When chalcopyrite lithium aluminum telluride is calculated with a model fitted to full electron-phonon transport (PBEsol, on bands fitted to HSE06's, with spin-orbit coupling), the optimized power factor S²σ for electron doping (directional mean, model calibrated on full matrix elements) is 6.9 μW/(cm K²).